Q: What does r²SCAN with HSE06 band edges give for an O substitutional on As in Al₅As₃S₃ (space group Pmm2) (site 1c at 0.5 0 0.26) (remark: further charges may be stable)?
A: The ZPL energy for hole capture by the -1 charge state is 1.40 eV, the relaxation energy for hole capture in charge state -1 is 0.88 eV, the mean phonon energy of the q → q + 1 hole-capture transition with q = -1 is 30 meV, the lower limit on the Huang–Rhys factor for hole capture by a center of charge -1 is 29.8 and the classical barrier for nonradiative hole capture in charge state -1 is 0.07 eV.

Q: What does r²SCAN with HSE06 band edges give for interstitial Ca in CaAl2O4 (space group P21/m) (remark: further charges may be stable)?
A: The ZPL energy for hole capture by the +1 charge state is 5.23 eV, the relaxation energy for hole capture in charge state +1 is 0.78 eV, the mean phonon energy of the q → q + 1 hole-capture transition with q = +1 is 75 meV, the lower limit on the Huang–Rhys factor for hole capture by a center of charge +1 is 10.4, the classical barrier for nonradiative hole capture in charge state +1 is 6.33 eV and the photoluminescence peak energy for radiative recombination of a valence-band hole with the defect in charge state +1 is 4.45 eV.

Q: What does DD-RSH-CAM give for O vacancy in SrHfO3 (space group Pnma) (site 4c at 0.48 0.25 0.57) (remark: further charges may be stable)?
A: The ZPL energy for hole capture by the +1 charge state is 4.41 eV, the relaxation energy for hole capture in charge state +1 is 1.09 eV, the mean phonon energy of the q → q + 1 hole-capture transition with q = +1 is 54 meV, the lower limit on the Huang–Rhys factor for hole capture by a center of charge +1 is 20.1, the classical barrier for nonradiative hole capture in charge state +1 is 2.51 eV and the photoluminescence peak energy for radiative recombination of a valence-band hole with the defect in charge state +1 is 3.32 eV.

Task: estimate the r²SCAN with HSE06 band edges result for Cl on O's site in La4Bi2O9 (space group P1) (site 1a at 0.17 0.6 0.58).
Answer: ZPL energy for hole capture by the -1 charge state 1.98 eV, relaxation energy for hole capture in charge state -1 0.69 eV, mean phonon energy of the q → q + 1 hole-capture transition with q = -1 46 meV, lower limit on the Huang–Rhys factor for hole capture by a center of charge -1 15.0, classical barrier for nonradiative hole capture in charge state -1 0.60 eV and photoluminescence peak energy for radiative recombination of a valence-band hole with the defect in charge state -1 1.29 eV